Nb2Mn3Ni (space group P63/mmc, No. 194) by r2SCAN -> energy of formation -0.1 eV/atom
TaNbS (space group P4mm) by LDA (remark: doubtful: it includes the strain energy of another functional's geometry) -> energy of formation -0.7 eV/atom
SrCuBiAs (space group P4/nmm) by r²SCAN+rVV10 -> quadrupole coupling size (Cu) 1.05 MHz, highest NQR line (Cu) 0.524 MHz, field gradient Vzz (Bi) -78.0 ×10²¹ V/m², field gradient's asymmetry (Bi) 0.00, quadrupole coupling size (Bi) 796 MHz, highest NQR line (Bi) 133 MHz
Ba4Pt (space group P2/m, No. 10) by r²SCAN+rVV10 -> resistivity times mean free path along worst axis 81.3 ×10⁻¹⁶ Ω m², spin polarisation of current -3 %
Hf2Rh3 (space group C2/m) by r2SCAN -> mean interband ε2 from 800 to 2500 nm 39
Sr3P6O6N8 (space group P-3, No. 147), O 1s core level, reference: IrO2, in space group 136 by r2SCAN -> binding energy from the valence band top 530.02 eV, binding energy shift 0.02 eV, initial state part of the shift -2.44 eV, screening part of the shift 2.46 eV
tin(II) oxide carbodiimide (Sn2O(CN2)) (space group Pccn, No. 56), (100) facet, terminated by half a plane of N, with half a plane of C, Sn, half a plane of N and O beneath, from the bulk band edges by HSE06 -> surface ionization energy 5.4 eV
Ca2IrO4 (space group P-62m, No. 189) by r2SCAN -> sizes of spin moments (with spin-orbit coupling, Ir) 0.40 μB, net spin moment (with spin-orbit coupling) 0.30 μB per formula unit
RbOsF6 (space group R-3m, No. 166) by PBEsol -> lowest optical phonon at the zone centre (negative if imaginary) -25.02 cm⁻¹
TaRh2 (space group Cmmm, No. 65) by r2SCAN -> volume 15 Å³/atom
YGeS (space group I4/mmm) by r2SCAN -> interband ε2 (3 eV) 8.5, interband ε2 (5 eV) 6.7
RbLiO (space group Pnma, No. 62) by r2SCAN -> shear modulus 13.3 GPa, Young's modulus 35.4 GPa, Poisson ratio 0.33, density 3.56 g/cm³, hydrostatic bulk modulus 33.1 GPa, universal anisotropy index 5.6
LuHI (space group R-3m, No. 166) by HSE06 -> calculated band gap 0.0 eV
Li2MgBr4 (space group Cmmm, No. 65), Li on the Mg site (LiMg), under the most favorable growth conditions for the defect by r²SCAN with HSE06 band edges (remark: further charges may be stable) -> formation energy with Fermi level in mid gap 0.02 eV
Sr23Si8TeO40 (space group P2) by r2SCAN -> volume 15 Å³/atom
MnIn2AlS6 (space group C2/c, No. 15) by r2SCAN (remark: without LO-TO splitting) -> top optical phonon 381 cm-1
orthorhombic V2C(110) on cubic Rb2PtCl6(110) by r²SCAN+rVV10 with HSE06 band edges (remark: this method failed a lab check: a barrier's change between two metals on one substrate) -> electron barrier 0.37 eV, hole barrier 2.64 eV
Hf2SSe2Te (space group P3m1) by HSE06+D3(BJ) (remark: without LO-TO splitting) -> top optical phonon 311 cm-1
a-B2O3–MgO–ZrO2 (36.1 mol% B2O3, 36.7 mol% MgO, 27.2 mol% ZrO2) by r2SCAN (remark: a learned potential made the glass) -> static dielectric constant 8.845
2H-aluminium phosphide, +1.6% biaxial strain parallel to (0001) by PBEsol -> lowest optical phonon at the zone centre (negative if imaginary) 101.0 cm⁻¹, mean lattice thermal conductivity at 300 K 73.03 W/(m K), lattice thermal conductivity across the c axis at 300 K 73.73 W/(m K), lattice thermal conductivity along the c axis at 300 K 71.62 W/(m K), mean lattice thermal conductivity at 300 K with a single isotope of each element 73.03 W/(m K); vs experiment: unstrained AlP (F-43m): thermal conductivity 0.9 W/(cm K), or 90 W/(m K) (300 K); unstrained AlP (sphalerite, F-43m): thermal conductivity 92 W/(m K) (300 K); unstrained AlP (zincblende, F-43m): thermal conductivity 90 W/(m K) (298 K)
KTlZrBr6 (space group P-31c, No. 163) by r²SCAN+rVV10 -> field gradient Vzz (K) 0.73 ×10²¹ V/m², field gradient's asymmetry (K) 0.00, quadrupole coupling size (K) 1.06 MHz, highest NQR line (K) 0.532 MHz, field gradient Vzz (Tl) 5.71 ×10²¹ V/m², field gradient's asymmetry (Tl) 0.00
Mo2P3 (space group C2/m, No. 12) by PBEsol -> calculated band gap 0.0 eV
Bi2ZnTiO6 (space group I4mm) by r2SCAN -> electron density of states mass 0.36 m_e, effective density of conduction states at 300 K 5.3e+18 per cm³, distance to the next conduction band 0.50 eV, hole mass 2.1 m_e, hole density of states mass 4.0 m_e, effective density of valence states at 300 K 2e+20 per cm³
CsSrTiI6 (space group P1, No. 1) by r²SCAN+U+rVV10 shifted to the HSE06 gap -> calculated onset above band gap 0.19 eV, onset of direct absorption at 10 per μm 3.09 eV, direct absorption at 589 nm 0.00 per μm, efficiency of an ideal solar cell 0.5 μm thick by direct absorption 11.2 %
K4Ac3PaSe8 (space group R-3m, No. 166) by r²SCAN+rVV10 -> volume 33 Å³/atom
Y2BiInS6 (space group Ibca, No. 73) by r2SCAN -> energy of formation -1.5 eV/atom
YSc2Zn6 (space group P6/mmm) by r2SCAN -> shear modulus 52.8 GPa, Young's modulus 130 GPa, Poisson ratio 0.23, density 5.83 g/cm³, hydrostatic bulk modulus 78.3 GPa, universal anisotropy index 0.39
SrSnF6 (space group R-3, No. 148) by r2SCAN -> mean phonon frequency (Sr) 144 cm-1, mean phonon frequency (Sn) 225 cm-1, mean phonon frequency (F) 273 cm-1
ZrTi2Nb6 (space group C2/m, No. 12) by HSE12s -> density of states within about 0.2 eV of the Fermi level 1.244 states/eV per atom
Ni2HfGe (space group P63/mmc, No. 194) by r2SCAN -> quadrupole coupling size (Hf) 852 MHz, highest NQR line (Hf) 183 MHz, field gradient Vzz (Ge) 10.7 ×10²¹ V/m², field gradient's asymmetry (Ge) 0.00, quadrupole coupling size (Ge) 50.6 MHz, highest NQR line (Ge) 8.44 MHz
C8H16CuN8Pt (space group P-1) by r²SCAN+rVV10 -> magnetisation 0.036 T
BiMgVO5 (space group P21/c), (10-2) surface, ending in O over BiO, O, V, Mg and O by r2SCAN -> tensile surface stress averaged over directions 0.9 N/m